{"formula": "Cs2Pb2I2Cl3Br", "sg": "Amm2", "xc": "LDA", "remark": "doubtful: it includes the strain energy of another functional's geometry", "energy of mixing from Cs2Pb2Cl5Br and Cs2Pb2I5Br in the Amm2 structure [meV/atom]": 2.816}